DFT results

Compound, Space group, Case, Method, Remark, Result
ordered Mg₀.₈Hg₀.₂S, R3m, holes, HSE06+SOC, -, highest power factor over relaxation time (300 K) 7.3 ×10¹⁰ W/(m K² s); highest power factor over relaxation time (600 K) 14 ×10¹⁰ W/(m K² s); highest power factor over relaxation time (900 K) 19 ×10¹⁰ W/(m K² s)
La₂ZnO₄, Pnma, electrons, HSE06+SOC, -, highest power factor over relaxation time (300 K) 3.0 ×10¹⁰ W/(m K² s); highest power factor over relaxation time (900 K) 13 ×10¹⁰ W/(m K² s)
SrCa2Te3, P-3m1, electrons, HSE06+SOC, -, highest power factor over relaxation time (300 K) 10 ×10¹⁰ W/(m K² s); highest power factor over relaxation time (600 K) 28 ×10¹⁰ W/(m K² s); highest power factor over relaxation time (900 K) 50 ×10¹⁰ W/(m K² s)
BaCaZnTe₃, Cmcm, holes, HSE06+SOC, -, "highest power factor over relaxation time (with a coefficient of at least 100 microvolt per K, 300 K) 4.8 ×10¹⁰ W/(m K² s)"
Ba₂Ag₂HfSe₅, C2/m, electrons, r²SCAN+SOC, "The undoped crystal's own electrons and holes change the coefficient by 10 μV/K or more up to 10¹⁸ per cm³ at 600 K and up to 10¹⁹ at 900 K, and the second set's often at heavier doping and lower temperature too. Those values hang on the gap, and on giving electrons and holes the same relaxation time. r2SCAN usually makes a gap too narrow. HSE06 gives these bands a gap of 0.85 eV", highest power factor over relaxation time (300 K) 5.9 ×10¹⁰ W/(m K² s); highest power factor over relaxation time (600 K) 15 ×10¹⁰ W/(m K² s); highest power factor over relaxation time (900 K) 22 ×10¹⁰ W/(m K² s)
K2P3, Fmmm, electrons, r²SCAN+SOC, "The undoped crystal's own electrons and holes change the coefficient by 10 μV/K or more up to 10¹⁸ per cm³ at 900 K, and the second set's often at heavier doping and lower temperature too. Those values hang on the gap, and on giving electrons and holes the same relaxation time. r2SCAN usually makes a gap too narrow. HSE06 gives these bands a gap of 1.28 eV", "highest power factor over relaxation time (with a coefficient of at least 100 microvolt per K, 300 K) 4.5 ×10¹⁰ W/(m K² s); highest power factor over relaxation time (with a coefficient of at least 100 microvolt per K, 600 K) 18 ×10¹⁰ W/(m K² s)"
Ba₂Bi₂S₅, C2/m, electrons, HSE06+SOC, -, "highest power factor over relaxation time (with a coefficient of at least 100 microvolt per K, 300 K) 6.8 ×10¹⁰ W/(m K² s)"
RbAg₃S₂, C2/m, electrons, HSE06+SOC, -, highest power factor over relaxation time (300 K) 2.0 ×10¹⁰ W/(m K² s); highest power factor over relaxation time (600 K) 5.7 ×10¹⁰ W/(m K² s)
Cs₃(NH₃)₄F₃, I4̄3d, holes, r²SCAN+SOC, "The holes are so heavy that they may hop rather than move in bands, which the calculation assumes", highest power factor over relaxation time (300 K) 7.9 ×10¹⁰ W/(m K² s); highest power factor over relaxation time (600 K) 8.2 ×10¹⁰ W/(m K² s); highest power factor over relaxation time (900 K) 6.9 ×10¹⁰ W/(m K² s)
Li₂AlO(BO₃), P2₁/c, holes, r²SCAN+SOC, "The holes are so heavy that they may hop rather than move in bands, which the calculation assumes", highest power factor over relaxation time (300 K) 11 ×10¹⁰ W/(m K² s); highest power factor over relaxation time (600 K) 9.7 ×10¹⁰ W/(m K² s); highest power factor over relaxation time (900 K) 8.1 ×10¹⁰ W/(m K² s)
InMo₃Se₃, P6₃/m, holes, HSE06+SOC, -, highest power factor over relaxation time (600 K) 0.65 ×10¹⁰ W/(m K² s); highest power factor over relaxation time (900 K) 0.090 ×10¹⁰ W/(m K² s)
Bi2Te2Se, P21/m, electrons, r²SCAN+SOC, "The undoped crystal's own electrons and holes change the coefficient by 10 μV/K or more up to 10¹⁹ per cm³ at 300 K, up to 10²⁰ at 600 K and up to 10²⁰ at 900 K, and the second set's often at heavier doping and lower temperature too. Those values hang on the gap, and on giving electrons and holes the same relaxation time. r2SCAN usually makes a gap too narrow. HSE06 gives these bands a gap of 0.17 eV", highest power factor over relaxation time (300 K) 25 ×10¹⁰ W/(m K² s); highest power factor over relaxation time (600 K) 46 ×10¹⁰ W/(m K² s); highest power factor over relaxation time (900 K) 56 ×10¹⁰ W/(m K² s)
ordered Hg₀.₅Cd₀.₅S, Pna2₁, holes, r²SCAN+SOC, "The undoped crystal's own electrons and holes change the coefficient by 10 μV/K or more up to 10¹⁹ per cm³ at 900 K, and the second set's often at heavier doping and lower temperature too. Those values hang on the gap, and on giving electrons and holes the same relaxation time. r2SCAN usually makes a gap too narrow. HSE06 gives these bands a gap of 1.33 eV", "highest power factor over relaxation time (with a coefficient of at least 100 microvolt per K, 300 K) 9.7 ×10¹⁰ W/(m K² s)"
Sr₆YRh(BO₃)₆, R3̄, electrons, HSE06+SOC, "The electrons are so heavy that they may hop rather than move in bands, which the calculation assumes", highest power factor over relaxation time (300 K) 7.5 ×10¹⁰ W/(m K² s); highest power factor over relaxation time (600 K) 6.9 ×10¹⁰ W/(m K² s); highest power factor over relaxation time (900 K) 5.4 ×10¹⁰ W/(m K² s)
La2Hf2O7, Cmc21, electrons, HSE06+SOC, -, highest power factor over relaxation time (300 K) 5.5 ×10¹⁰ W/(m K² s); highest power factor over relaxation time (600 K) 11 ×10¹⁰ W/(m K² s); highest power factor over relaxation time (900 K) 15 ×10¹⁰ W/(m K² s)
half-Heusler TaFeSb, F4̄3m, electrons, HSE06+SOC, -, "highest power factor over relaxation time (with a coefficient of at least 100 microvolt per K, 600 K) 18 ×10¹⁰ W/(m K² s)"